| crystal | symmetry | system | method | result | observed |
|---|---|---|---|---|---|
| Ti2WGe2 | #127 | element: Ge | PBEsol, harmonic | ω_upper/ω_lower for the first phonon band gap (PBEsol, 1 if none) 1; zero-point vibrational energy calculated with PBEsol 38.7 meV/atom; PBEsol vibrational entropy S_vib at 298 K 141.0 J/(mol K); mean vibration frequency ⟨ω⟩ of germanium atoms with the PBEsol functional 219 cm⁻¹; average force constant of the Ge atoms from DFT-PBEsol 228 N/m; PBEsol rms displacement of Ge along one axis at 0 K 0.035 Å | - |
| WAs | #109 | - | PET-OMAD-S (machine-learned potential) | frequency of the lowest Γ-point optical mode (negative values denote imaginary frequencies) 100.6 cm⁻¹; mean linear thermal expansivity at 300 K 6.330 ppm/°C; Grüneisen γ(300 K) 1.645; constant-pressure heat capacity (Cp) at 300 K 46.92 J/(mol K); absolute entropy at 298.15 K 65.18 J/(mol K) | - |
| rock salt caesium chloride (CsCl) | #225 | - | DFT-LDA | mean linear thermal expansivity at 300 K 24.81 ppm/°C; Grüneisen γ(300 K) 1.363; constant-pressure heat capacity (Cp) at 300 K 50.54 J/(mol K); absolute entropy at 298.15 K 100.10 J/(mol K) | CsCl (B2, Pm-3m): linear thermal expansion coefficient = 49.5 10⁻⁶/K (303 to 348 K); CsCl (CsCl structure, Pm-3m): Grüneisen parameter = 2.06 (high-temperature limit); CsCl (Pm-3m): heat capacity = 52.5 J/(mol K) (298.15 K), standard entropy = 101.17 J/(mol K) (298 K) |
| Na2Ti2As2H | I4/mmm | element: H | PBEsol, harmonic | ω_upper/ω_lower for the first phonon band gap (PBEsol, 1 if none) 1.58; zero-point vibrational energy calculated with PBEsol 54.9 meV/atom; PBEsol vibrational entropy S_vib at 298 K 186.9 J/(mol K); mean vibration frequency ⟨ω⟩ of hydrogen atoms with the PBEsol functional 977 cm⁻¹; average force constant of the H atoms from DFT-PBEsol 63 N/m; PBEsol rms displacement of H along one axis at 0 K 0.1422 Å | - |